First-principles data

Calculations on monoclinic Rb2AuAsS4 (P21/m) with r2SCAN+rVV10 shifted to the HSE06 gap yield a computed absorption onset relative to the band gap of 0.24 eV, a lowest photon energy with direct absorption coefficient α_dir ≥ 10 μm⁻¹ of 3.72 eV, a coefficient of direct absorption for 589 nm light of 0.70 per μm and a maximum theoretical PV efficiency for a 0.5-micrometer-thick absorber (direct absorption only) of 18.3 %.

Calculations on a (01-12) slab of trigonal Ca9Sn3O2 (P-3m1) (outermost layer half a plane of Ca, subsurface Ca3Sn3O2, from the bulk band edges) with HSE06 yield a surface EA of 1.61 eV.

With r2SCAN, we obtain for tetragonal HfCu4Zn8 (I4/mmm) a main component V_zz of the EFG tensor at Hf of 7.66 ×10²¹ V/m², a quadrupole asymmetry parameter for hafnium of 0.00, a Hf NQCC (absolute value) of 624 MHz, a highest-frequency Hf NQR line of 134 MHz, a main component V_zz of the EFG tensor at Cu of 1.75 ×10²¹ V/m² and a quadrupole asymmetry parameter for copper of 1.

With r2SCAN, we obtain for triclinic CaB4O6F2 (P-1) an energy above the ground-state hull of 1 meV atom⁻¹, a crystal binding energy relative to isolated atoms of 6.46 eV/atom and a ρ of 2.36 g/cm³.

Calculations on monoclinic CsCuVCl6 (C2) with r2SCAN+U+rVV10 yield a m_h at 6° to [100] of 11 m_e.

With SCAN, we obtain for cesium silver bismuth chloride double perovskite (Fm-3m) a formation energy of -1.56 eV/atom.

Calculations on tetragonal RbCuCl3 (rubidium copper trichloride) (I4/mmm) with PBEsol+DMFT yield a maximum PM-phase persistent d-shell moment of 0.016 Bohr magnetons and a largest instantaneous d-shell magnetic moment of 0.852 Bohr magnetons.

With r2SCAN, we obtain for CaGe(BO3)2 (R-3) (at 300 K) a 3rd-order/2nd-order force ratio in percent for thermal displacements with classical statistics of 12, a four-phonon scattering as a percentage of all scattering of heat-carrying phonons of 4 and a coherence contribution to lattice thermal conductivity in percent of 2.